{"compound": "SrZr3O6", "space_group": "P4/mmm, No. 123", "method": "r²SCAN+rVV10", "unit cell volume [Å³]": 138.1, "number of formula units Z": 1}
{"compound": "MnFeRhGe", "space_group": "F-43m, No. 216", "method": "PBEsol", "volume of the unit cell (16 atoms) [Å³]": 196.9}
{"compound": "BeCdSnSiP4", "space_group": "I-4, No. 82", "method": "PBEsol+D3", "cell volume V [Å³]": 320.8, "number of atoms in the cell": 16}
{"compound": "Li5SeS2", "space_group": "P3m1, No. 156", "method": "r2SCAN", "unit cell volume [Å³]": 268.3, "number of formula units Z": 2}
{"compound": "Cs2MgIBr3", "space_group": "Immm, No. 71", "method": "PET-OMAD-S (machine-learned potential)", "unit cell volume [Å³]": 538.8, "number of formula units Z": 2}
{"compound": "In5Ga4Sn2", "space_group": "C2/m, No. 12", "method": "r2SCAN", "unit cell volume (Z = 2) [Å³]": 544.7}
{"compound": "Ba2Ca2Zn3As3F5", "space_group": "P4/nmm", "method": "r2SCAN", "volume of the conventional unit cell [Å³]": 561.3, "number of atoms in the cell": 30}
{"compound": "AgHgSbS3", "space_group": "Cc, No. 9", "method": "PBEsol", "volume of the conventional unit cell (Z = 4) [Å³]": 534.5}
{"compound": "Cu3O2F2", "space_group": "P21/c, No. 14", "method": "PET-OMat-S (machine-learned potential)", "cell volume [Å³]": 165.0, "number of formula units Z": 2}
{"compound": "HfZnAsN", "space_group": "P4/nmm, No. 129", "method": "r2SCAN", "unit cell volume (Z = 2) [Å³]": 128.6}
{"compound": "Sc4BiS3", "space_group": "I4/mmm, No. 139", "method": "MACE-MPA-0 (machine-learned potential)", "unit cell volume (Z = 2) [Å³]": 325.3}
{"compound": "MnCo2InN", "space_group": "P4/mmm, No. 123", "method": "PBEsol", "remark": "doubtful", "unit cell volume (5 atoms) [Å³]": 54.67}
{"compound": "InGaAl2P4", "space_group": "Amm2", "method": "WC", "cell volume (16 atoms) [Å³]": 346.2, "volume per atom [Å³]": 21.64}
{"compound": "Cd2AsH", "space_group": "P4/mmm", "method": "MACE-MPA-0 (machine-learned potential)", "volume of the unit cell (Z = 1) [Å³]": 74.64}
{"compound": "ZnCuSb2", "space_group": "Amm2, No. 38", "method": "PBEsol", "volume of the unit cell [Å³]": 170.2, "number of atoms in the cell": 8}
{"compound": "NaCr2W2OF11", "space_group": "C2, No. 5", "method": "r²SCAN+U", "volume of the conventional unit cell [Å³]": 464.1, "number of formula units Z": 2}
{"compound": "Zr2Ta2Pt", "space_group": "I4/mmm, No. 139", "method": "r2SCAN", "unit-cell volume (10 atoms) [Å³]": 190.1, "volume per atom [Å³]": 19.01}
{"compound": "Ba3MoWO9", "space_group": "R3c, No. 161", "method": "HSE06", "unit cell volume (hexagonal axes) [Å³]": 1251, "number of atoms in the cell": 84}
{"compound": "wolframite-type ScTaO4", "space_group": "P2/c, No. 13", "method": "r²SCANh", "unit-cell volume [Å³]": 138.8, "number of formula units Z": 2}
{"compound": "Rh4Ni2In2BC", "space_group": "I4/mmm, No. 139", "method": "PBEsol", "cell volume V (Z = 2) [Å³]": 256.8}
{"compound": "Sr2CuAs2", "space_group": "C2/m, No. 12", "method": "r²SCAN+rVV10", "unit cell volume (20 atoms) [Å³]": 493.0}
{"compound": "NiTa2O6", "space_group": "P42/mnm", "method": "BEEF-vdW", "unit-cell volume [Å³]": 210.6, "number of atoms in the cell": 18, "volume per atom [Å³]": 11.70}
{"compound": "LaAgSb2", "space_group": "P4/nmm, No. 129", "method": "BEEF-vdW", "conventional cell volume (8 atoms) [Å³]": 219.9, "volume per atom [Å³]": 27.49}
{"compound": "PbHgS2", "space_group": "R3m", "method": "r²SCAN+D3(BJ)", "unit cell volume (hexagonal axes, Z = 3) [Å³]": 280.8}
{"compound": "Ce3BiO4Cl4", "space_group": "Pmm2, No. 25", "method": "r²SCAN+U", "unit cell volume (12 atoms) [Å³]": 229.6, "volume per atom [Å³]": 19.13}
{"compound": "Ag3MnFe2O6", "space_group": "P-3m1, No. 164", "method": "PBE+U", "unit cell volume (12 atoms) [Å³]": 155.2}
{"compound": "ZnSiO3", "space_group": "Amm2, No. 38", "method": "PBEsol", "unit cell volume (10 atoms) [Å³]": 130.6}
{"compound": "SrAl2C2", "space_group": "P-3m1, No. 164", "method": "PET-OMAD-S (machine-learned potential)", "cell volume (Z = 1) [Å³]": 69.73}
{"compound": "Pb4S2SeTe", "space_group": "P4mm, No. 99", "method": "SCAN", "unit cell volume [Å³]": 237.2, "number of formula units Z": 1}
{"compound": "HfZrS4", "space_group": "P-4m2, No. 115", "method": "PET-MAD-S 1.6 (machine-learned potential)", "unit cell volume [Å³]": 125.3, "number of formula units Z": 1}
{"compound": "Al4PAs2Sb", "space_group": "Pmm2, No. 25", "method": "PBEsol", "cell volume (8 atoms) [Å³]": 189.6, "volume per atom [Å³]": 23.69}
{"compound": "PtPdGeSi", "space_group": "Pm, No. 6", "method": "PET-OMat-S (machine-learned potential)", "unit cell volume [Å³]": 128.2, "number of atoms in the cell": 8}